- Rh5Zr4Ca [P4/mmm, no. 123]: r²SCAN states at the Fermi level 0.66 per eV per atom
- ScPSe3S [P-1, no. 2]: r2SCAN + SOC valence spin splitting 0.00 meV, valence spin splitting coefficient α 0.00 eV Å, conduction spin splitting 0.00 meV, conduction spin splitting coefficient α 0.00 eV Å
- CH3N3O2S [P-1, no. 2]: HSE06+D3(BJ) theoretical smallest direct gap 5.759 eV
- SnFe5 [P-3m1, no. 164]: HSE lowest optical phonon at the zone centre (negative if imaginary) 118.8 cm⁻¹